At the PBE level, CsCl-type LaHg shows a net moment of 0.35 μB per formula unit.

According to MVS, cubic Mn3Pt (Pm-3m, No. 221) has a magnetic moment per formula unit of 10.76 μB.